Calculated properties

Co2Ni4In2BC (space group I4/mmm) / SevenNet-l3i5 (machine-learned potential) / unit cell volume (20 atoms): 231.8 Å³